Compound	Symmetry	System	Method	Remark	Surface energy [J/m²]
Cr4AlB4 (chromium aluminum boride)	Immm	(121) face	r2SCAN	-	2.6
GeO2 (100) surface	Pnma	9.7 Å thick layer	optB86b-vdW	doubtful: it includes the strain energy of another functional's geometry	1.4